DFT results

Q: What does rev-vdW-DF2 give for HfNAt [Pmmn]?
A: The volume of the conventional unit cell is 149.0 Å³ and the number of formula units Z is 2.

Q: What does vdW-DF2 give for Fe4BiAs [Imma]?
A: The volume of the conventional unit cell (Z = 4) is 432.3 Å³.